Computed values

We ran DFT (r2SCAN) on Ho2Ir2Si (C2/c) and found that its lowest intraband plasma frequency over all polarization directions is 2.33 eV, its maximum directional plasma frequency ωp,max is 3.62 eV, its plasma energy along the a direction is 2.57 eV, its ωp,b is 2.51 eV, its c-axis plasma frequency is 3.58 eV and its RMS Fermi velocity vF,rms is 3.07 10⁵ m/s.